DFT results

Within DFT-PBEsol, orthorhombic TaPd<sub>2</sub> (Cmcm, #63) is found to have a d<sub>max</sub> from Ta to its first coordination shell of 2.815 angstrom.